formula; symmetry; case; functional; volume per atom [Å^3/atom]
barium metatantalate (BaTa2O6); P-31m; ε_biax = +0.8% in the (0001) plane; r2SCAN; 15.8
LaFeSi; P4/nmm; -; r²SCAN+SOC; 20.1